Formula	Symmetry	Theory	Result	lab value
HfRuZn4	F-43m	DFT-r2SCAN	shear modulus μ 97.4 GPa; Young's modulus of elasticity 243 GPa; Poisson's coefficient ν 0.25; density ρ 10.6 g/cm³; bulk modulus B 161 GPa; universal elastic anisotropy index 0.04	-
Ca2MgSe3	Immm	DFT-r2SCAN	shear modulus μ 36.7 GPa; Young's modulus of elasticity 90.2 GPa; Poisson's coefficient ν 0.23; density ρ 3.89 g/cm³; bulk modulus B 55.4 GPa; universal elastic anisotropy index 0.10	-
GeVO4	I-4	r2SCAN+U	shear modulus μ 12.1 GPa; Young's modulus of elasticity 29.8 GPa; Poisson's coefficient ν 0.24; density ρ 2.91 g/cm³; bulk modulus B 16.6 GPa; universal elastic anisotropy index 1.2	-
Ag3CoF6	P2_1/c	r2SCAN+U	shear modulus μ 8.9 GPa; Young's modulus of elasticity 25.5 GPa; Poisson's coefficient ν 0.43; density ρ 6.03 g/cm³; bulk modulus B 54.3 GPa; universal elastic anisotropy index 2.7	-
tellurium tetrafluoride	P2_12_12_1	r2SCAN+rVV10	shear modulus μ 12.8 GPa; Young's modulus of elasticity 31.7 GPa; Poisson's coefficient ν 0.24; density ρ 4.78 g/cm³; bulk modulus B 19.2 GPa; universal elastic anisotropy index 1.1	density = 4.21 g/cm³ (orthorhombic, single crystal, from lattice constants, X-ray diffraction)
ScHfPSe	R3m	DFT-r2SCAN	shear modulus μ 60.2 GPa; Young's modulus of elasticity 152 GPa; Poisson's coefficient ν 0.26; density ρ 7.16 g/cm³; bulk modulus B 106 GPa; universal elastic anisotropy index 0.31	-
pyrophyllite dehydroxylate (Al2Si4O11)	-	r2SCAN+rVV10	shear modulus μ 38.0 GPa; Young's modulus of elasticity 93.3 GPa; Poisson's coefficient ν 0.23; density ρ 2.62 g/cm³; bulk modulus B 42.7 GPa; universal elastic anisotropy index 4.1	-
tetragonal Heusler Pt2MnGa	-	DFT-r2SCAN	shear modulus μ 57.7 GPa; Young's modulus of elasticity 157 GPa; Poisson's coefficient ν 0.36; density ρ 14.6 g/cm³; bulk modulus B 191 GPa; universal elastic anisotropy index 3.1	-
Y4Au3Ga	Pmm2	DFT-r2SCAN	shear modulus μ 21.8 GPa; Young's modulus of elasticity 60.1 GPa; Poisson's coefficient ν 0.38; density ρ 8.86 g/cm³; bulk modulus B 83.3 GPa; universal elastic anisotropy index 7.9	-
Li2In2GeS6	Cc	DFT-r2SCAN	shear modulus μ 18.2 GPa; Young's modulus of elasticity 45.3 GPa; Poisson's coefficient ν 0.24; density ρ 3.34 g/cm³; bulk modulus B 28.7 GPa; universal elastic anisotropy index 0.28	density = 3.444 g/cm³ (monoclinic, calculated from X-ray cell)
MnWO3F2	Cmcm	r2SCAN+U	shear modulus μ 44.0 GPa; Young's modulus of elasticity 115 GPa; Poisson's coefficient ν 0.30; density ρ 5.80 g/cm³; bulk modulus B 88.7 GPa; universal elastic anisotropy index 1.6	-
Ti2NbFe	P4/mmm	DFT-r2SCAN	shear modulus μ 53.8 GPa; Young's modulus of elasticity 143 GPa; Poisson's coefficient ν 0.33; density ρ 6.60 g/cm³; bulk modulus B 137 GPa; universal elastic anisotropy index 0.81	-
Y3SeS2	P-3m1	DFT-r2SCAN	shear modulus μ 43.6 GPa; Young's modulus of elasticity 113 GPa; Poisson's coefficient ν 0.30; density ρ 5.15 g/cm³; bulk modulus B 93.6 GPa; universal elastic anisotropy index 3.1	-
AgCuHgZnI6	C2	r2SCAN+rVV10	shear modulus μ 8 GPa; Young's modulus of elasticity 21 GPa	-
TaMoRhPt	Pmmm	DFT-r2SCAN	shear modulus μ 145 GPa; Young's modulus of elasticity 371 GPa; Poisson's coefficient ν 0.28; density ρ 15.6 g/cm³; bulk modulus B 279 GPa; universal elastic anisotropy index 1.0	-
Ca2CrRuO6	C2/m	r2SCAN+U	shear modulus μ 78.8 GPa; Young's modulus of elasticity 207 GPa; Poisson's coefficient ν 0.31; density ρ 4.93 g/cm³; bulk modulus B 184 GPa; universal elastic anisotropy index 0.90	-
La2NiGeN	P2_1/m	DFT-r2SCAN	shear modulus μ 35.7 GPa; Young's modulus of elasticity 94.4 GPa; Poisson's coefficient ν 0.32; density ρ 6.72 g/cm³; bulk modulus B 87.4 GPa; universal elastic anisotropy index 0.51	-
CrZrSnO6	P4_2nm	r2SCAN+U	shear modulus μ 91.9 GPa; Young's modulus of elasticity 242 GPa; Poisson's coefficient ν 0.32; density ρ 5.76 g/cm³; bulk modulus B 219 GPa; universal elastic anisotropy index 1.5	-
YMgAl	P-62m	DFT-r2SCAN	shear modulus μ 47.6 GPa; Young's modulus of elasticity 113 GPa; Poisson's coefficient ν 0.19; density ρ 3.27 g/cm³; bulk modulus B 60.0 GPa; universal elastic anisotropy index 0.32	-
MgAgAu4Al2	R-3m	DFT-r2SCAN	shear modulus μ 18.8 GPa; Young's modulus of elasticity 53.8 GPa; Poisson's coefficient ν 0.43; density ρ 12.1 g/cm³; bulk modulus B 125 GPa; universal elastic anisotropy index 13	-
Ca2Ir2Zn	Immm	DFT-PBEsol	shear modulus μ 40 GPa; Young's modulus of elasticity 107 GPa	-
Ba2ZrTiN4	P4mm	DFT-r2SCAN	shear modulus μ 45.7 GPa; Young's modulus of elasticity 120 GPa; Poisson's coefficient ν 0.31; density ρ 5.70 g/cm³; bulk modulus B 104 GPa; universal elastic anisotropy index 1.5	-
La2Ag3Al5	Ibam	DFT-r2SCAN	shear modulus μ 43.0 GPa; Young's modulus of elasticity 110 GPa; Poisson's coefficient ν 0.27; density ρ 5.77 g/cm³; bulk modulus B 81.0 GPa; universal elastic anisotropy index 0.48	-
Ti3TaTe8	R-3m	r2SCAN+rVV10	shear modulus μ 17.6 GPa; Young's modulus of elasticity 44.3 GPa; Poisson's coefficient ν 0.26; density ρ 6.62 g/cm³; bulk modulus B 28.4 GPa; universal elastic anisotropy index 2.6	-
Sr3Zn3Al2	Cmcm	DFT-r2SCAN	shear modulus μ 23 GPa; Young's modulus of elasticity 57 GPa	-
Y12Cu6Bi	Im-3	DFT-r2SCAN	shear modulus μ 21.9 GPa; Young's modulus of elasticity 58.1 GPa; Poisson's coefficient ν 0.32; density ρ 5.61 g/cm³; bulk modulus B 54.6 GPa; universal elastic anisotropy index 0.55	-
NaHf2(AsO4)3	R-3c	DFT-r2SCAN	shear modulus μ 44.4 GPa; Young's modulus of elasticity 114 GPa; Poisson's coefficient ν 0.28; density ρ 4.76 g/cm³; bulk modulus B 83.0 GPa; universal elastic anisotropy index 0.32	-
barium hexaselenohypodiphosphate	P2_1/c	DFT-r2SCAN	shear modulus μ 12 GPa; Young's modulus of elasticity 31 GPa	-
TaIr2	I41/amd	DFT-r2SCAN	shear modulus μ 148 GPa; Young's modulus of elasticity 385 GPa; Poisson's coefficient ν 0.30; density ρ 20.6 g/cm³; bulk modulus B 324 GPa; universal elastic anisotropy index 0.18	-
Pd2Be3B	R-3m	DFT (LDA)	shear modulus μ 70 GPa; Young's modulus of elasticity 189 GPa	-
Ga4Al2Bi	C2/m	DFT-r2SCAN	shear modulus μ 12.0 GPa; Young's modulus of elasticity 33.5 GPa; Poisson's coefficient ν 0.39; density ρ 6.48 g/cm³; bulk modulus B 45.8 GPa; universal elastic anisotropy index 2.1	-
Ni3RuSi4	Pm	DFT-r2SCAN	shear modulus μ 108 GPa; Young's modulus of elasticity 275 GPa; Poisson's coefficient ν 0.27; density ρ 6.56 g/cm³; bulk modulus B 193 GPa; universal elastic anisotropy index 0.61	-